Within GGA-PBEsol, tetragonal MgO (magnesia) (P42/mnm, tetragonal) is found to have a conventional cell volume of 99.48 Å³ and a number of formula units Z of 4. Within r²SCAN, triclinic In3PH2Te3 (P1, triclinic) is found to have a cell volume of 280.3 Å³, a number of atoms in the cell of 9 and a volume per atom of 31.14 Å³.